First-principles data

At the LDA level, Na5Li3O4 [P-43m] shows a unit-cell volume of 137.1 Å³ and a number of atoms in the cell of 12.
At the MACE-MPA-0 (machine-learned potential) level, CdZn5S6 [P3m1] shows a unit-cell volume (12 atoms) of 254.2 Å³.
At the vdW-DF3-opt2 level, BiI2O6Cl [C2] shows a unit-cell volume of 353.2 Å³ and a number of atoms in the cell of 20.
At the HSE level, Al2NP [R3m] shows a unit-cell volume (hexagonal axes, Z = 6) of 359.6 Å³.